First-principles data

With r2SCAN+rVV10 with HSE06 band edges, we obtain for a H interstitial in ZrIn3Sc3Se8 (space group R-3m) (under the most favorable growth conditions for the defect) a formation energy in the 0 charge state with the Fermi level at the valence band maximum of 1.41 eV and a formation energy in the -1 charge state with the Fermi level at the valence band maximum of 1.41 eV.

Calculations on the C self-interstitial in Al2CS (space group I-42d) (under the most favorable growth conditions for the defect) with r2SCAN with HSE06 band edges (remark: further charges may be stable) yield a formation energy in the +4 charge state with the Fermi level at the valence band maximum of 1.16 eV, a formation energy in the +2 charge state with the Fermi level at the valence band maximum of 0.22 eV and a formation energy in the +1 charge state with the Fermi level at the valence band maximum of 1.56 eV.